Task: estimate the HSE result for a Hf_i center in HfTiO4 (hafnium titanate) (P2/c, #13).
Answer: transition level above valence band (+4/+3) 3.64 eV and transition level below conduction band (+4/+3) 1.18 eV

Task: estimate the r²SCAN result for Ac4AgO7 (C2/m, #12).
Answer: wavelength (dip in reflectance) 740 nm and reflectance (dip in reflectance) 11 %

Task: estimate the r²SCAN result for MgO2 (Cmcm).
Answer: volume 10.1 Å³/atom

Task: estimate the r²SCAN result for Cr3Rh4 (C2/m, #12).
Answer: formation energy -0.06 eV/atom

Task: estimate the HSE result for GaLa6Sb2 (P-62m, #189).
Answer: density of states within about 0.2 eV of the Fermi level 0.957 states/eV per atom

Q: What does r²SCAN give for Cu12Au3Zn (P4/mmm)?
A: The absorption of a small sphere in water (400 to 700 nm) is 29 μm²/μm³ and the absorption of a small sphere in water (700 to 1350 nm) is 1.1 μm²/μm³.

Task: estimate the HSE result for CsHgSe3Y (Cmcm, #63).
Answer: drain-induced barrier lowering of the n-type transistor 79 mV/V, mobility of electrons along the channel 57.8 cm²/(V s), rate at which polar phonons scatter the channel's electrons 131.2 per ps and subthreshold swing of the n-type transistor 74 mV per decade

Task: estimate the GGA-PBEsol result for GeNbTi (I4/mmm, #139).
Answer: volume 16.0 Å³/atom

Q: What does r²SCAN give for AlSc6Zr (Cmmm, #65)?
A: The bulk modulus is 62 GPa.

Q: What does r²SCAN give for Ag5Au2Bi (Immm, #71)?
A: The mean Bader charge (Ag) is 0.08 e, the mean Bader charge (Au) is -0.35 e and the mean Bader charge (Bi) is 0.32 e.

Q: What does vdW-DF3-opt2 give for HgIn2Te4 (I-42m, #121)?
A: The elastic constant C33 is 38.0 GPa, the elastic constant C44 is 17.9 GPa and the elastic constant C66 is 23.8 GPa.
In the lab, HgIn2Te4 (I-42m) shows a C33 of 44.7 GPa (defect stannite, single crystal, 77 K or room temperature, ultrasonic pulse superposition), a C44 of 21.4 GPa (defect stannite, single crystal, 77 K, ultrasonic) and a C66 of 24.1 GPa (defect stannite, single crystal, 77 K or room temperature, ultrasonic pulse superposition).

Task: estimate the GGA-PBEsol result for Ba2MgO6Rh (Fm-3m, #225) (remark: not the ground state).
Answer: theoretical band gap 0.00 eV